First-principles data

r²SCAN gives Ga at infinite dilution in Ge2V (#180) a dissolution energy of gallium of -0.22 eV, an E_sol(Ga) at the solubility limit of -0.06 eV, a Ga impurity relaxation volume Ω_rel of -0.4 Å³ and an excess of the dissolution enthalpy at saturation over its element-referenced value of 0.16 eV.